Computed values

| Compound | Method | Minimum interfacial distance [Å] |
|---|---|---|
| Cmcm TiSi2(010) on Cmcm BaPd(010) | r2SCAN+rVV10 | 2.40 |